Simulation summary

[LDA against the same mixture relaxed again] FeZr4N2 [Cmcm], compare: mixture: energy in LDA above the mixture of its competing phases = 1 meV per atom